Computed values

Task: estimate the GGA-PBEsol result for trigonal In2Al4P3As3 [P3m1, trigonal].
Answer: conventional cell volume (Z = 1) 279.5 Å³

Q: What does GGA-PBEsol give for trigonal Al6N4PAs [P3m1, trigonal]?
A: The unit cell volume is 162.0 Å³, the number of formula units Z is 1 and the volume per atom is 13.50 Å³.